Computed values

r²SCAN+rVV10 predicts that PbSiO4 (space group No. 63) has a volume of the unit cell of 302.9 Å³ and a number of formula units Z of 4.

DFT (PBEsol) predicts that Sn2MnTe4 (space group No. 12) has a volume of the unit cell (14 atoms) of 404.5 Å³.

DFT (PBE) predicts that SbGaN2 (space group No. 156) has a volume of the unit cell (Z = 1) of 68.09 Å³.

DFT (LDA) predicts that HgCoS2 (space group No. 166) has a volume of the unit cell (hexagonal axes, 12 atoms) of 205.0 Å³.

DFT (r2SCAN) predicts that HfZrRuRh (space group No. 216) has a volume of the unit cell of 275.6 Å³, a number of atoms in the cell of 16 and a volume per atom of 17.22 Å³.

DFT (r2SCAN) gives Pd2PtCu2Au2 (space group No. 12) a volume of the unit cell (Z = 2) of 207.8 Å³.

r²SCAN+rVV10 gives HgGeBr2 (space group No. 160) a volume of the unit cell (hexagonal axes, 12 atoms) of 368.4 Å³.

r²SCAN+rVV10 gives C12H22N6O10 (space group No. 2) a volume of the unit cell (50 atoms) of 431.0 Å³.

PET-OMat-S (machine-learned potential) gives Pt4Ni3Ga (space group I4/mmm) a volume of the unit cell (Z = 2) of 218.9 Å³ and a volume per atom of 13.68 Å³.

RPBE gives MoMnO4 (space group Cmmm) (remark: doubtful) a volume of the unit cell (12 atoms) of 134.9 Å³ and a volume per atom of 11.24 Å³.

r²SCAN+U gives CrO(PO4) (space group No. 62) a volume of the unit cell of 335.4 Å³, a number of formula units Z of 4 and a volume per atom of 11.98 Å³.

PBE+U gives Sr3VMn2O9 (space group No. 166) a volume of the unit cell (hexagonal axes, Z = 3) of 575.1 Å³.

DFT (r2SCAN) gives Ti5HgB8 (space group No. 187) a volume of the unit cell of 139.9 Å³ and a number of atoms in the cell of 14.

rev-vdW-DF2 gives NbMoWSSe5 (space group No. 8) a volume of the unit cell (Z = 2) of 367.4 Å³ and a volume per atom of 20.41 Å³.

PET-OMat-S+D3(BJ) (machine-learned potential) predicts that TiO2 (space group P3221) has a volume of the unit cell of 179.3 Å³ and a number of atoms in the cell of 9.

DFT (PBEsol) gives Ba3TiSn2O9 (space group No. 164) a volume of the unit cell (15 atoms) of 203.3 Å³.

PBE+D3(BJ) gives ReSTe (space group No. 160) a volume of the unit cell (hexagonal axes, 9 atoms) of 177.1 Å³.

r²SCAN+U+rVV10 predicts that LiTi2I6 (space group No. 2) has a volume of the unit cell of 609.7 Å³ and a number of formula units Z of 2.

r²SCAN+SOC gives cadmium germanium phosphide chalcopyrite a volume of the unit cell (Z = 4) of 359.1 Å³.

DFT (r2SCAN) predicts that K2PbBi3 (space group No. 194) has a volume of the unit cell of 433.1 Å³ and a number of atoms in the cell of 12.

DFT (r2SCAN) gives K2ClBr (space group No. 166) a volume of the unit cell (hexagonal axes) of 402.0 Å³, a number of formula units Z of 3 and a volume per atom of 33.50 Å³.

GFN1-xTB (tight binding) predicts that Ti3S3Se2Te (space group P3m1) (remark: doubtful: it relaxed to a cell whose proportions differ from the given one's by over 8%) has a volume of the unit cell (9 atoms) of 161.2 Å³ and a volume per atom of 17.91 Å³.

DFT (PBEsol) predicts that Sr2RuSnO6 (space group No. 87) has a volume of the unit cell (Z = 2) of 253.4 Å³.

DFT (r2SCAN) gives MnP-type tungsten phosphide a volume of the unit cell of 116.2 Å³, a number of atoms in the cell of 8 and a volume per atom of 14.52 Å³.